Simulation summary

MoNi8Ir2 (P-1) was studied in r2SCAN meta-GGA, where its mean Bader charge (Mo) equals 0.88 e, its mean Bader charge (Ni) equals 0.03 e and its mean Bader charge (Ir) equals -0.55 e. Within r2SCAN meta-GGA, AlZnTi₄N₂ (No. 187) is found to have a mean Bader charge (Ti) of 1.40 e, a mean Bader charge (Zn) of -0.96 e, a mean Bader charge (Al) of -0.84 e and a mean Bader charge (N) of -1.90 e. C₁₀H₁₀Cl₄I₂N₂O₂U (No. 12) was studied in r²SCAN+rVV10, where its mean Bader charge (N) equals -1.36 e, its mean Bader charge (H) equals 0.22 e, its mean Bader charge (U) equals 2.87 e, its mean Bader charge (C) equals 0.16 e, its mean Bader charge (O) equals -0.93 e and its mean Bader charge (I) equals 0.26 e. RaZnOS (Cmcm) was studied in r2SCAN meta-GGA, where its mean Bader charge (Ra) equals 1.56 e, its mean Bader charge (Zn) equals 1.06 e, its mean Bader charge (O) equals -1.40 e and its mean Bader charge (S) equals -1.22 e. YBrCl2 (C2/m) was studied in r²SCAN+rVV10, where its mean Bader charge (Y) equals 2.15 e, its mean Bader charge (Br) equals -0.69 e and its mean Bader charge (Cl) equals -0.73 e. Within r2SCAN meta-GGA, AlMg₁₄La (No. 38) is found to have a mean Bader charge (La) of -0.12 e, a mean Bader charge (Mg) of 0.21 e and a mean Bader charge (Al) of -2.84 e. CdLi₄O₃ (No. 166) was studied in r2SCAN meta-GGA, where its mean Bader charge (Li) equals 0.87 e, its mean Bader charge (Cd) equals 1.18 e and its mean Bader charge (O) equals -1.56 e. Within r²SCAN+rVV10, BiPtBaSb (No. 63) is found to have a mean Bader charge (Ba) of 1.29 e, a mean Bader charge (Pt) of -1.04 e, a mean Bader charge (Bi) of -0.53 e and a mean Bader charge (Sb) of 0.27 e. Within r2SCAN meta-GGA, CaRh4Ga2Si (R-3m) is found to have a mean Bader charge (Ca) of 1.33 e, a mean Bader charge (Rh) of -0.82 e, a mean Bader charge (Ga) of 0.41 e and a mean Bader charge (Si) of 1.13 e. Rh₅Zr₂MgB₂ (No. 127) was studied in r2SCAN meta-GGA, where its mean Bader charge (Mg) equals 1.58 e, its mean Bader charge (Zr) equals 1.75 e, its mean Bader charge (Rh) equals -0.96 e and its mean Bader charge (B) equals -0.15 e. Within r2SCAN meta-GGA, FeW₄Nb₅ (No. 123) is found to have a mean Bader charge (Nb) of 0.70 e, a mean Bader charge (W) of -0.70 e and a mean Bader charge (Fe) of -0.69 e. Tl₂CsIF₂ (No. 11) was studied in r²SCAN+rVV10, where its mean Bader charge (Cs) equals 0.86 e, its mean Bader charge (Tl) equals 0.72 e, its mean Bader charge (I) equals -0.67 e and its mean Bader charge (F) equals -0.81 e.